Simulation summary

Formula; Symmetry; Method; Remark; Magnetic moment [μB per formula unit]
EuMn2Bi2; P-3m1, trigonal; HSE06 hybrid DFT; not the ground state; 16.99
Bi3InTe6; Pm, monoclinic; r2SCAN+rVV10; -; 0.00
Mn2Fe2Co3; Cm, monoclinic; r2SCAN meta-GGA; another spin order may be lower; 18.12
C15 ZrZn2; Fd-3m, cubic; r2SCAN meta-GGA; -; 1.10
WMoCl6; P312, trigonal; r2SCAN+U+rVV10; -; 0.00
La2Bi2Th3O12; I4/mmm, tetragonal; r2SCAN+rVV10; -; 0.00
CoPt5Cu6; P-62m, hexagonal; r2SCAN meta-GGA; another spin order may be lower; 2.32
Rh3Te2; Cmcm, orthorhombic; r2SCAN meta-GGA; -; 0.00